First-principles data

crystal & symmetry & functional & result \\
\hline
InGa$_{2}$N$_{3}$ & Cmc2$_{1}$, no. 36 & PET-OMat-S (machine-learned potential) & conventional cell volume 313.9 Å³; number of formula units Z 4 \\
MnAg$_{3}$ & Pmm2, no. 25 & DFT (PBE) & conventional cell volume 68.89 Å³; number of formula units Z 1; volume per atom 17.22 Å³ \\
potassium azide & R$\bar{3}$m, no. 166 & DFT (PBEsol) & conventional cell volume (hexagonal axes, 12 atoms) 240.1 Å³ \\
AgInS2 & Pmn21 & r2SCAN+rVV10 & conventional cell volume 196.2 Å³; number of formula units Z 2; volume per atom 24.52 Å³ \\